Rb2Se3 (Cmc2_1) by r2SCAN and r2SCAN+rVV10 (remark: signs depend on the cell's orientation) → electrons' part of the Pockels coefficient (r33) 29.6 pm/V, electrons' part of the Pockels coefficient (r51) 23.1 pm/V, electrons' part of the Pockels coefficient (r13) 17.9 pm/V, electrons' part of the Pockels coefficient (r42) 1.39 pm/V, electrons' part of the Pockels coefficient (r23) 2.04 pm/V
Ag3P11 (Cm) by r2SCAN meta-GGA (remark: signs depend on the cell's orientation) → electrons' part of the Pockels coefficient (r42) 1.45 pm/V, electrons' part of the Pockels coefficient (r23) 1.36 pm/V, electrons' part of the Pockels coefficient (r33) -1.34 pm/V, electrons' part of the Pockels coefficient (r62) -0.34 pm/V, electrons' part of the Pockels coefficient (r21) -0.34 pm/V, electrons' part of the Pockels coefficient (r11) -0.43 pm/V